DFT results

Compound & Case & Method & Lowest optical phonon at the zone centre (negative if imaginary) [cm⁻¹] \\
\hline
L21 TiCu2Al & (110) biaxial strain, ε∥ = +2%, ε⊥ = 0 & EAM (force field) & 135.7 \\